{"formula": "monolayer SnSe on TaSe2", "xc": "r²SCAN+rVV10 with HSE06 band edges", "remark": "this method failed a lab check: a barrier's change between two contacts, against spectra", "electron barrier [eV]": 1.555, "hole barrier [eV]": -0.009}
{"formula": "tetragonal Y4Ir3Au", "sg": "P4/mmm", "xc": "r2SCAN meta-GGA", "formation energy [eV/atom]": -0.87}
{"formula": "tetragonal Cu2BiAlSe4", "sg": "I-42m", "xc": "HSE06 hybrid DFT", "calculated smallest direct gap [eV]": 1.495}
{"formula": "triclinic HgNiPaSe3", "sg": "P-1", "xc": "r²SCAN+rVV10", "energy above hull [meV/atom]": 103, "cohesive energy [eV/atom]": 4.27, "density [g/cm³]": 7.17, "formation energy with spin-orbit coupling [eV/atom]": -0.834}
{"formula": "orthorhombic BaAg8", "sg": "Cmmm", "case": "(130) slab", "xc": "r2SCAN meta-GGA", "work function [eV]": 3.11}
{"formula": "orthorhombic C12H12N2O2S2Zn", "sg": "Fdd2", "xc": "r²SCAN + spin-orbit coupling", "valence spin splitting [meV]": 1, "conduction spin splitting [meV]": 1}
{"formula": "monoclinic Al3GaS4I4", "sg": "Cm", "xc": "r²SCAN+D3(BJ)", "volume [Å³/atom]": 29.7}
{"formula": "monoclinic AgNiP4O12", "sg": "C2/c", "xc": "r²SCAN+U", "bulk over shear modulus": 1.79, "longitudinal sound speed [km/s]": 5.27, "transverse sound speed [km/s]": 2.98, "mean sound speed [km/s]": 3.32, "Debye temperature [K]": 426, "minimum lattice thermal conductivity [W/(m K)]": 1.2}
{"formula": "WRu5", "sg": "P-62m", "xc": "MACE-MPA-0 (machine-learned potential)", "lowest optical phonon at the zone centre (negative if imaginary) [cm⁻¹]": 108.7}
{"formula": "amorphous ZrO2", "case": "Re on Zr's site", "xc": "HSE06 hybrid DFT", "remark": "this method missed its lab check; a learned potential made the glass", "standard deviation over sites of the vertical level above valence band (charge +3 to +2) [eV]": 0.20, "standard deviation over sites of the vertical level above valence band (charge +2 to +3) [eV]": 0.19, "standard deviation over sites of the vertical level above valence band (charge +2 to +1) [eV]": 0.24, "standard deviation over sites of the vertical level above valence band (charge +1 to +2) [eV]": 0.13, "standard deviation over sites of the vertical level above valence band (charge +1 to 0) [eV]": 0.28, "standard deviation over sites of the vertical level above valence band (charge 0 to +1) [eV]": 0.17}
{"formula": "awaruite (FeNi3)", "case": "lanthanum dissolved at low concentration", "xc": "r2SCAN meta-GGA", "remark": "it replaces Fe", "heat of solution at saturation [eV]": 2.80, "change of volume [Å³ per solute atom]": 16.1}
{"formula": "orthorhombic LaMnSi2", "sg": "Cmcm", "case": "antimony dissolved at low concentration", "xc": "r2SCAN meta-GGA", "remark": "it replaces Si; with a chemical potential of -0.33 eV for the replaced atom", "heat of solution from its element [eV]": 0.04}
{"formula": "Ca3MgO4", "sg": "Pmmm", "case": "(001) surface, ending in half a plane of CaO over Ca", "xc": "r2SCAN meta-GGA", "outer atoms move out from slab middle (Ca) [Å]": -0.20, "outer atoms move out from slab middle (O) [Å]": -0.11}
{"formula": "monoclinic SbS2", "sg": "C2/m", "case": "S vacancy (VS), Wyck. 4i, x/a = 0.49, y/b = 0, z/c = 0.68", "xc": "r²SCAN+rVV10 with HSE06 band edges", "remark": "further charges may be stable", "unpaired electrons (charge +1)": 1, "unpaired electrons (charge 0)": 0.00, "unpaired electrons (charge -2)": 0.00}
{"formula": "rhombohedral Sn3GeTe4", "sg": "R3m", "xc": "r2SCAN meta-GGA", "band edge's slope at 300 K (valence edge at a fixed lattice) [meV/K]": -0.18, "band edge's zero point shift (valence edge at a fixed lattice) [meV]": -4, "band edge's shift at 300 K (valence edge at a fixed lattice) [meV]": -49}
{"formula": "hexagonal CaMg14Hf", "sg": "P-6m2", "xc": "r2SCAN meta-GGA", "mean Bader basin volume (Ca) [Å³]": 16.1, "mean Bader basin volume (Mg) [Å³]": 19.4, "mean Bader basin volume (Hf) [Å³]": 88.0}
{"formula": "cubic barium lutetium tantalate", "sg": "Fm-3m", "xc": "r2SCAN meta-GGA", "electron Frohlich coupling": 2.69, "electron polaron binding [meV]": 178, "electron polaron mass [m_e]": 1.2, "hole Frohlich coupling": 4.54, "hole polaron binding [meV]": 310, "hole polaron mass [m_e]": 7.2}
{"formula": "Cs2CuAuF8", "sg": "Immm", "xc": "r²SCAN shifted to the HSE06 gap", "refractive index at long wavelengths": 1.63, "electronic permittivity": 2.65, "refractive index at 589 nm": 1.66, "birefringence at long wavelengths": 0.230, "birefringence at 589 nm": 0.261, "Abbe number": 29}
{"formula": "monoclinic C7H7NO2", "sg": "P21", "xc": "r²SCAN+rVV10", "nearest neighbours (H–O) [Å]": 1.04, "nearest neighbours (C–H) [Å]": 1.08, "nearest neighbours (C–O) [Å]": 1.22, "nearest neighbours (C–N) [Å]": 1.33, "nearest neighbours (C–C) [Å]": 1.38}
{"formula": "hexagonal Sc5HfAl3", "sg": "P63/mcm", "xc": "r2SCAN meta-GGA", "volume [Å³/atom]": 20.9}
{"formula": "orthorhombic La3Al4", "sg": "Immm", "xc": "r2SCAN meta-GGA", "mean Bader basin volume (La) [Å³]": 27.4, "mean Bader basin volume (Al) [Å³]": 28.8}
{"formula": "ZrTeSe4", "sg": "C2/m", "case": "sheet, 2 layers", "xc": "r²SCAN+D3(BJ)", "surface electron affinity [eV]": 4.71}
{"formula": "tetragonal K2WBr2Cl4", "sg": "I4/m", "xc": "r²SCAN+U+rVV10", "electrons per atom (filled shells, K 3p)": 6.0, "band centre from the valence band top (filled shells, K 3p) [eV]": -12.21, "electrons per atom (filled shells, W 5d)": 4.2, "electrons per atom (filled shells, Br 4p)": 5.5, "band centre from the valence band top (filled shells, Br 4p) [eV]": -1.69, "electrons per atom (filled shells, Cl 3p)": 5.5}
{"formula": "orthorhombic Y2Zn2Sn", "sg": "Cmmm", "xc": "r2SCAN meta-GGA", "remark": "metallic, and in good metals electrons carry most of the heat", "bulk over shear modulus": 1.79, "longitudinal sound speed [km/s]": 4.41, "transverse sound speed [km/s]": 2.50, "mean sound speed [km/s]": 2.78, "Debye temperature [K]": 293, "minimum lattice thermal conductivity [W/(m K)]": 0.66}
{"formula": "triclinic RbCuCoCl5", "sg": "P1", "xc": "r²SCAN+U+rVV10", "volume [Å³/atom]": 24.8}
{"formula": "rhombohedral Mg4PdAg2", "sg": "R-3m", "xc": "r2SCAN meta-GGA", "field gradient Vzz (Pd) [×10²¹ V/m²]": -0.80, "field gradient's asymmetry (Pd)": 0.00, "quadrupole coupling size (Pd) [MHz]": 12.8, "highest NQR line (Pd) [MHz]": 3.84, "field gradient Vzz (Ag) [×10²¹ V/m²]": -1.27, "field gradient's asymmetry (Ag)": 0.00}
{"formula": "triclinic C30H36Br2N2O4", "sg": "P-1", "case": "at a pressure of 1 GPa", "xc": "r²SCAN+D3(BJ)", "lowest optical phonon at the zone centre (negative if imaginary) [cm⁻¹]": 35.04}
{"formula": "PtGa2 on H-terminated diamond(111)", "xc": "r²SCAN with HSE06 band edges", "remark": "this method failed its lab check", "electron barrier [eV]": 4.77, "hole barrier [eV]": 0.53}
{"formula": "tetragonal NaVN2", "sg": "I-42d", "xc": "r²SCAN shifted to the HSE06 gap", "calculated onset above band gap [eV]": 0.12, "onset of direct absorption at 10 per μm [eV]": 2.69, "direct absorption at 589 nm [per μm]": 0.00, "efficiency of an ideal solar cell 0.5 μm thick by direct absorption [%]": 10.8}
{"formula": "TmTlTe2", "sg": "R-3m", "xc": "DFT (PBEsol)", "remark": "not the ground state", "volume [Å³/atom]": 32.4}
{"formula": "Al2Se3", "sg": "Cc", "case": "+1% biaxial strain in the (001) plane", "xc": "DFT (PBEsol)", "lowest optical phonon at the zone centre (negative if imaginary) [cm⁻¹]": 47.00, "mean electronic relative permittivity": 6.231, "long-wavelength refractive index (mean over directions)": 2.496}
{"formula": "monoclinic titanium niobium oxide", "sg": "Cm", "case": "electrons as charge carriers", "xc": "HSE06 + spin-orbit coupling", "highest power factor over relaxation time (300 K) [×10¹⁰ W/(m K² s)]": 6.2, "highest power factor over relaxation time (600 K) [×10¹⁰ W/(m K² s)]": 10, "highest power factor over relaxation time (900 K) [×10¹⁰ W/(m K² s)]": 13}